Computed values

CdMgTe4Zn2 [I-42m] was studied in r2SCAN+rVV10 and r2SCAN, where its ν of the strongest IR band equals 168 cm⁻¹, its intensity of the strongest IR band equals 365 km/mol, its summed IR intensity ΣI_IR equals 1333 km/mol and its largest ωLO among the polar modes equals 286 cm⁻¹.

Bi2Sr2Te5 [P-3m1] was studied in r2SCAN+rVV10 and r2SCAN, where its ν of the strongest IR band equals 80 cm⁻¹, its intensity of the strongest IR band equals 823 km/mol, its summed IR intensity ΣI_IR equals 2438 km/mol and its largest ωLO among the polar modes equals 174 cm⁻¹.